{"formula": "cubic GeNi16Si6V6", "sg": "Fm-3m", "xc": "GGA-PBE", "remark": "another spin order may be lower", "total magnetic moment [μB per formula unit]": 7.86}
{"formula": "scacchite (Cl2Mn)", "sg": "R-3m", "xc": "PBE+D2", "remark": "not the ground state", "total spin moment [μB per formula unit]": 5.00}